Calculated properties

PBEsol+U predicts that PbFe₂SnO₆ (lead iron tin oxide) (space group P4/mmm) (remark: another spin order may be lower) has a total magnetization per formula unit of 8.36 μ_B.
r2SCAN+rVV10 gives Fe2Pt3Ni (space group C2/m) (remark: another spin order may be lower) a total spin moment per formula unit of 8.76 μB.
MS2 gives BaMnAs (barium manganese arsenide) (space group P4/nmm) (remark: other calculations of this phase find no net moment) a net moment per formula unit of 1.94 μB.
DFT-r2SCAN predicts that intermetallic TaIr₆Ga (space group Fm3̄m) has a magnetic moment of 0.00 μB per formula unit.
rev-vdW-DF2 gives TlIBrF (space group P21/m) a total spin moment per formula unit of 0.00 μB.
DFT-PBEsol predicts that NaZr₂N₃ (sodium zirconium nitride) (space group Immm) has a net magnetic moment of 0.00 μB/formula unit.
DFT-r2SCAN gives W2C (space group P-31m) a net moment per formula unit of 0.00 μB.
HSE06+D3 gives Li₂BaSnTe₄ (lithium barium tin telluride) (space group I4̄2m) a magnetic moment of 0.00 μB/formula unit.
DFT-r2SCAN predicts that Ce₂CuO₄ (cerium copper oxide) (space group I4/mmm) (remark: another spin order may be lower) has a total spin moment of 1.42 μB per formula unit.
DFT-r2SCAN gives Ti₃IrN (titanium iridium nitride) (space group Imma) a net magnetic moment of 0.00 μB/formula unit.
r2SCAN+rVV10 gives Cs2NaPa3S8 (space group R3m) a net magnetic moment of 2.00 μB per formula unit.
DFT-r2SCAN gives LiNb₂S₄ (lithium niobium sulfide) (space group P3̄m1) a magnetic moment of 0.00 μB per formula unit.